Calculated properties

r2SCAN+U predicts that OsFeMn2O6 [No. 146] has a volume of the unit cell (hexagonal axes) of 329.1 Å³, a number of formula units Z of 3 and a volume per atom of 10.97 Å³.
PET-MAD-S 1.6 (machine-learned potential) gives TiRu3 [No. 71] a volume of the unit cell of 112.6 Å³, a number of formula units Z of 2 and a volume per atom of 14.08 Å³.
r2SCAN meta-GGA predicts that Heusler SnPd2Lu has a volume of the unit cell of 297.3 Å³ and a number of formula units Z of 4.
HSE06 hybrid DFT gives CdInSb [No. 186] a volume of the unit cell of 168.2 Å³ and a number of atoms in the cell of 6.
DFT (PBEsol) predicts that Au5ZnAl2 [Cmmm] has a volume of the unit cell of 257.1 Å³ and a number of atoms in the cell of 16.
DFT-LDA predicts that spinel Rh2MgO4 has a volume of the unit cell of 604.9 Å³ and a number of formula units Z of 8.
DFT (PBEsol) gives CuCo2Sn2 [Pmma] a volume of the unit cell of 148.7 Å³, a number of atoms in the cell of 10 and a volume per atom of 14.87 Å³.
HSE06 hybrid DFT gives Hg2MgS3 [No. 36] a volume of the unit cell (24 atoms) of 596.4 Å³ and a volume per atom of 24.85 Å³.